Simulation summary

When RuO2 (ruthenium oxide) in I41/amd is calculated with MACE-MPA-0 (machine-learned potential), the unit cell volume is 150.1 Å³ and the number of formula units Z is 4.
We ran DFT (PBE) on Cr3GaP in Pm-3m (remark: doubtful) and found that its unit-cell volume is 82.34 Å³, its number of formula units Z is 1 and its volume per atom is 16.47 Å³.
When AlGa3N4 in Amm2 is calculated with MACE-MPA-0 (machine-learned potential), the unit cell volume (16 atoms) is 190.3 Å³.
We ran MACE-MPA-0 (machine-learned potential) on CdMgO3Zn in Cmc21 and found that its unit cell volume (24 atoms) is 326.5 Å³.
When CoN in P42/mmc is calculated with r2SCAN meta-GGA, the conventional cell volume is 38.84 Å³, the number of atoms in the cell is 4 and the volume per atom is 9.710 Å³.
When cyclohexasulfur (sulphur) is calculated with r2SCAN+rVV10, the unit cell volume (hexagonal axes) is 416.0 Å³, the number of atoms in the cell is 18 and the volume per atom is 23.11 Å³.
We ran r2SCAN+rVV10 on CoO3Rb2 in Cmcm and found that its cell volume is 465.8 Å³ and its number of formula units Z is 4.
We ran r2SCAN+rVV10 on Br5LiTlY in C2/c and found that its volume of the conventional unit cell is 1042 Å³ and its number of atoms in the cell is 32.
When Ca3LaZn8 in R3m is calculated with r2SCAN meta-GGA, the volume of the conventional unit cell (hexagonal axes) is 720.4 Å³ and the number of atoms in the cell is 36.
When wurtzite indium(III) nitride is calculated with DFT-LDA, the conventional cell volume is 61.57 Å³ and the number of atoms in the cell is 4.
When TaZrSe2 in P63/mmc is calculated with HSE06 hybrid DFT, the volume of the unit cell is 172.2 Å³ and the number of atoms in the cell is 8.
We ran DFT-LDA on Cr5Ru3 in P4/mmm and found that its unit cell volume (Z = 1) is 94.44 Å³.
We ran PBE0 on orthorhombic samarium orthoaluminate and found that its unit cell volume is 208.4 Å³ and its number of formula units Z is 4.
We ran r2SCAN meta-GGA on Cr2CsO8Pm in P-3m1 and found that its unit cell volume is 246.1 Å³ and its number of atoms in the cell is 12.
We ran HSE06+D3 on GeH4 (germanium tetrahydride) in I-43m (remark: doubtful: two programs disagree under rev-vdW-DF2) and found that its volume of the unit cell (10 atoms) is 157.5 Å³.
We ran SCAN on La2Ni2I in P-6m2 and found that its unit cell volume (Z = 1) is 129.0 Å³.